## Ta3NbMo2 intermetallic (space group #123)
HSE06 hybrid DFT results
unit cell volume: 102.1 Å³
number of atoms in the cell: 6

## Sn3SiGe (space group R3m)
GFN1-xTB (tight binding) results
unit cell volume (hexagonal axes, 30 atoms): 872.9 Å³
volume per atom: 29.10 Å³

## In2GaAs3 (space group I-4m2)
DFT-LDA results
unit cell volume (Z = 2): 309.2 Å³

## La2Y4Li5Ag (space group I4/mmm)
PET-OMat-S (machine-learned potential) results
unit cell volume: 636.7 Å³
number of formula units Z: 2
volume per atom: 26.53 Å³